Simulation summary

HSE06 hybrid DFT run on β-Si3N4 in P63/m, P on Si's site next to Si on N's site (remark: P_Si–Si_N(0) can rearrange into a lower defect; P_Si–Si_N(-1) can rearrange into a lower defect; P_Si–Si_N can rearrange into a lower defect) finished: (0/-) charge transition level above the VBM = 2.54 eV, (0/-) charge transition level below the CBM = 3.23 eV
GFN1-xTB (tight binding) run on TaPt7 in I4/mmm finished: isotropic shear modulus μ (Hill approximation) = 27.77 GPa, isotropic Young's modulus in the Voigt–Reuss–Hill (VRH) scheme = 79.65 GPa, elastic constant C11 = 238.6 GPa, elastic constant C12 = 187.4 GPa, elastic constant C13 = 179.3 GPa, elastic constant C33 = 237.6 GPa
r2SCAN+rVV10 with HSE06 band edges run on rhombohedral lithium tantalate (11-20)/monoclinic zinc pyrovanadate (111) junction finished: VBO (film − the substrate) = -0.717 eV, CBO (film − the substrate) = 1.07 eV
Boltzmann equation in r2SCAN run on Sc4C3 in I-43d finished: ratio of largest to smallest principal lattice thermal conductivity at 300 K from the phonon Boltzmann equation at the r²SCAN level = 1.00, lattice thermal conductivity along the least conductive direction at 300 K (BTE, r2SCAN) = 10.55 W m⁻¹ K⁻¹, mode-averaged phonon linewidth normalized by frequency at 300 K with the r2SCAN meta-GGA = 1.0 %, mean κ_lat at T = 300 K obtained by solving the phonon Boltzmann equation with r2SCAN force constants = 10.55 W m⁻¹ K⁻¹
r2SCAN meta-GGA run on Y3Mg3Au2Ga in P-62m finished: crystal density = 6.53 g/cm^3
r2SCAN+rVV10 run on cubic aluminum(111)/orthorhombic Ba2ZnSb2(010) junction (remark: this method failed a lab check: work of separation) finished: work per unit area to separate the interface into two free surfaces = 0.814 J/m2
r2SCAN meta-GGA run on Si5C in P-6m2, -2% [1-100] uniaxial strain (remark: without LO-TO splitting) finished: ω_max(Γ) = 735 cm⁻¹
r2SCAN+rVV10 run on SrLaPd2Sb2 in P63/mmc finished: reflectivity at 450 nm = 39 %, reflectivity at 550 nm = 41 %, reflectivity at 633 nm = 43 %, reflectivity at 650 nm = 43 %